Simulation summary

LaPdCuAl2 (P4/nmm) by r2SCAN meta-GGA -> states at the Fermi level per eV per atom of its element (La 5d) 1.17, states at the Fermi level per eV per atom of its element (La 4f) 0.076, states at the Fermi level per eV per atom of its element (Pd 4d) 0.31, states at the Fermi level per eV per atom of its element (Cu 3d) 0.12, states at the Fermi level per eV per atom of its element (Al 3p) 0.65
ScTiAg (P4/nmm) by r2SCAN meta-GGA -> states at the Fermi level per eV per atom of its element (Sc 3d) 0.90, states at the Fermi level per eV per atom of its element (Ti 3d) 0.80, states at the Fermi level per eV per atom of its element (Ag 4d) 0.025